DFT results

Crystal; Space group; Case; Method; Wave-like tunneling fraction of κ_L at 300 K from the HSE06 Boltzmann transport equation with one element's atomic mass altered [%]; Γ_4ph/Γ_total of heat-carrying modes (300 K, BTE, HSE06, modified mass for one element) [%]; MFP above which phonons carry half of the heat at 300 K (HSE06 Boltzmann transport, mass of one element altered) [nm]; HSE06 phonon BTE thermal conductivity in the a direction at 300 K with a modified mass for one atomic species [W m⁻¹ K⁻¹]; b-axis lattice thermal conductivity κ_lat at 300 K with mass substitution on one element (HSE06, phonon BTE) [W m⁻¹ K⁻¹]; κ_ph parallel to c at 300 K from the Peierls–Boltzmann equation at the HSE06 level, with one element assigned a different mass [W m⁻¹ K⁻¹]
rhombohedral Sr2Zr7O16; R-3; temperature: 300, grain: 20, mass of: Sr, mass: 40.1; Boltzmann equation in the hybrid HSE06, with Sr's mass set to 40.1; 12.89; 3.8; 34.4; 5.66; 5.66; 6.32
cubic AgCo4InSe8; F-43m; temperature: 300, mass of: Ag, mass: 63.5; Boltzmann equation in the hybrid HSE06, with Ag's mass set to 63.5; 2.01; 5.0; 154.7; 10.45; 10.45; 10.45